Simulation summary

ordered CdS0.5Se0.5 (#115) was studied in DFT-LDA, where its unit cell volume equals 207.4 Å³ and its number of atoms in the cell equals 8.
Within r2SCAN+rVV10, CuAlSn2P4 (I-4) is found to have a unit cell volume of 349.3 Å³ and a number of atoms in the cell of 16.
Within GGA-PBEsol, Li4IrAuIn2 (#187) is found to have a unit cell volume of 141.2 Å³ and a number of formula units Z of 1.
Within r²SCAN, V2TeO7 (#19) is found to have a unit cell volume (Z = 4) of 682.0 Å³ and a volume per atom of 17.05 Å³.
Within r²SCAN, NaZnGa (#63) is found to have a unit cell volume (24 atoms) of 446.2 Å³.
Within MACE-MPA-0 (machine-learned potential), Pb3S2Se (Immm) is found to have a unit cell volume of 339.0 Å³ and a number of atoms in the cell of 12.
Within PET-MAD-S 1.6 (machine-learned potential), YSc2In3N6 (P3m1) is found to have a unit cell volume of 149.2 Å³ and a number of formula units Z of 1.
Within r²SCAN, Y2Zr2N3 (R-3m) is found to have a unit cell volume (hexagonal axes, Z = 3) of 321.9 Å³.
Within r2SCANh, InAl2N3 (Cmc21) is found to have a unit cell volume (24 atoms) of 283.7 Å³.
Within optPBE-vdW, Sc3Ru2Si (#123) is found to have a unit cell volume of 101.8 Å³ and a number of atoms in the cell of 6.
PtHfTeSe6 (#10) was studied in r2SCAN+rVV10, where its unit cell volume (Z = 2) equals 448.6 Å³.
Within r²SCAN, Na4ThMo4O16 (I41/a) is found to have a unit cell volume (Z = 4) of 1544 Å³ and a volume per atom of 15.44 Å³.
Within PET-MAD-S 1.6 (machine-learned potential), Al3SbAs2 (#36) is found to have a unit cell volume (Z = 4) of 599.9 Å³ and a volume per atom of 25.00 Å³.
hcp Cd was studied in optB86b-vdW, where its unit cell volume (2 atoms) equals 43.24 Å³.
Within r²SCAN, Cu3PSe3S (#31) is found to have a unit cell volume (16 atoms) of 312.6 Å³.
Within GGA-PBEsol, ScIrPdB2 (#119) is found to have a unit cell volume of 120.3 Å³, a number of atoms in the cell of 10 and a volume per atom of 12.03 Å³.